Within DFT (LDA), a neutral H monovacancy (site 3 of 5) in InNH5OF4 (P-1) (24-atom host supercell, chemical potentials taken from the elemental phases) is found to have a defect formation energy of 3.41 eV.